DFT results

According to DFT-r2SCAN, TaFeRhZn (F-43m, no. 216) has a σ_abs/V for a small spherical nanoparticle in water at λ = 400–700 nm of 9.9 μm²/μm³ and a σ_abs/V for a small spherical nanoparticle in water at λ = 700–1350 nm of 4.9 μm²/μm³.
At the DFT-HSE06 level, ordered Sr1.5Ca0.5MgSe3 (C2, no. 5) shows a calculated Eg of 3.09 eV.
According to DFT-r2SCAN, HfTi5C3 (C2/m, no. 12) has a mean atoms-in-molecules (AIM) charge on Hf of 1.11 e, a mean atoms-in-molecules (AIM) charge on Ti of 1.23 e and a mean atoms-in-molecules (AIM) charge on C of -2.42 e.
At the DFT-HSE06 level, Sr2Ca (I4/mmm, no. 139) (remark: doubtful: it includes the strain energy of another functional's geometry) shows an E_f of 0.03 eV atom⁻¹.
At the DFT-HSE06 level, a silicon dopant on a gallium site (Si_Ga) in beta-Ga2O3 (C2/m, no. 12) shows a magnetic moment (q = +1) of 0 μ_B.
According to DFT-r2SCAN, FeIr3 (I4/mmm, no. 139) has a saturation magnetic polarisation Js of 0.75 T and a spin polarization at EF of 1 %.
According to HSE06+SOC, holes in Li2VO2(PO4) (Pna21) (remark: The holes are so heavy that they may hop rather than move in bands, which the calculation assumes) has a S at carrier concentration 1e+18 cm⁻³ and T = 600 K of 811 μV K⁻¹, a S at carrier concentration 1e+19 cm⁻³ and T = 600 K of 612 μV K⁻¹, a S at carrier concentration 1e+20 cm⁻³ and T = 600 K of 414 μV K⁻¹ and a S at carrier concentration 1e+21 cm⁻³ and T = 600 K of 216 μV K⁻¹.
According to r2SCAN+rVV10, PbGd2Br2 (P-3m1) has an energy per unit area required to peel a layer from the bulk of 13.0 meV/Å², a layer exfoliation energy (ΔE_exf) of 43 meV atom⁻¹ and an ionisation energy I of the free-standing layer of 4.05 eV.
At the DFT-HSE06 level, HgSnBrCl (Pm, no. 6) shows a calculated Eg^dir of 2.01 eV, a calculated Eg (with SOC) of 1.51 eV and a calculated smallest direct gap including spin–orbit coupling (SOC) of 1.88 eV.
According to DFT-r2SCAN, O3-LiTiS2 has an elastic modulus c11 of 154 GPa, an elastic modulus c12 of 33.5 GPa, an elastic modulus c13 of 30.3 GPa, an elastic modulus c33 of 108 GPa, an elastic modulus c44 of 35.3 GPa and an elastic modulus c14 of 4.6 GPa.
According to DFT-r2SCAN, CuCrTiS4 (Pnma, no. 62) has a zz component of the Cu electric-field-gradient tensor in its principal axis system of 1.30 ×10²¹ V/m², an asymmetry parameter of the electric field gradient at Cu of 0.22, a Cu quadrupolar coupling magnitude of 6.92 MHz, a highest Cu NQR frequency of 3.49 MHz, a zz component of the Cr electric-field-gradient tensor in its principal axis system of -2.46 ×10²¹ V/m² and an asymmetry parameter of the electric field gradient at Cr of 0.44.
At the r2SCAN+rVV10 level, TaB(111) deposited on rhombohedral LaAlO3(10-14) shows a minimum interfacial distance of 2.00 angstrom and an interface dipole of 0.87 eV.